Simulation summary

compound & space group & method & average effective mass of the heavier carrier [m_0] \\
\hline
trigonal barium cadmium phosphide BaCd$_2$P$_2$ & P$\bar{3}$m1, No. 164 & DFT (r2SCAN) & 0.43 \\